Calculated properties

We ran PBE+D3(BJ) on a sheet of Bi2Se2Te (two layers, parallel, Se over Se) and found that its binding energy of the two layers is 0.218 J/m². When a nanosheet of ZrAsBr (bilayer, parallel stacking, As over As) is calculated with PBE+D3(BJ), the binding energy of the two layers is 0.365 J/m². When a nanosheet of CdBr2 (bilayer, 180° twist, Br above subsurface Br) is calculated with r2SCAN+D3(BJ), the binding energy of the two layers is 0.186 J/m². We ran r2SCAN+rVV10 on a nanosheet of BN (bilayer, parallel stacking, N over N) and found that its binding energy of the two layers is 0.234 J/m². When a nanosheet of LaLuGeI2 (bilayer, parallel stacking, I over I) is calculated with PET-OMAD-S+D3(BJ) (machine-learned potential), the binding energy of the two layers is 0.312 J/m². We ran rev-vdW-DF2 on a sheet of WSe2 (two layers, turned 180°, Se over Se) and found that its binding energy of the two layers is 0.228 J/m². We ran optB88-vdW on a nanosheet of Sb2Se3 (bilayer, one layer rotated by 180°, Se directly above Se) and found that its binding energy of the two layers is 0.232 J/m². We ran rev-vdW-DF2 on a nanosheet of ordered In0.5Ga0.5Se0.5Te0.5 (parallel-stacked bilayer, Se on top of Te) (remark: doubtful: the differences between the cells may be largely numerical noise or rounding) and found that its binding energy of the two layers is 0.174 J/m². We ran PBE+D3(BJ) on a nanosheet of SnSb2Se2Te2 (bilayer, 180° twist, Te on top of Se) and found that its binding energy of the two layers is 0.422 J/m². We ran PBEsol+D3(BJ) on a nanosheet of CaCl2 (bilayer, parallel stacking, Cl over Cl) and found that its binding energy of the two layers is 0.169 J/m². When a sheet of MoSSe (two layers, parallel, S over Mo) is calculated with vdW-DF-C09, the binding energy of the two layers is 0.509 J/m². We ran PET-MAD-S 1.6 (machine-learned potential) on a nanosheet of GeBi2SeTe3 (parallel-stacked bilayer, Se on top of Bi) (remark: doubtful: it includes the strain energy of another functional's geometry) and found that its binding energy of the two layers is 0.126 J/m². We ran PBE+D3(BJ) on a nanosheet of ordered In0.5Ga0.5S (parallel-stacked bilayer with S in the hollow position) and found that its binding energy of the two layers is 0.282 J/m². We ran PBE+D3(BJ) on a sheet of SnS2 (two layers, turned 180°, S over Sn) and found that its binding energy of the two layers is 0.298 J/m². We ran DFT-LDA on a sheet of BiSbSe3 (two layers, turned 180°, Se over Se) (remark: doubtful: it includes the strain energy of another functional's geometry) and found that its binding energy of the two layers is 0.110 J/m². When a nanosheet of GaSe (bilayer, parallel stacking, Se over Se) is calculated with DFT-LDA, the binding energy of the two layers is 0.066 J/m².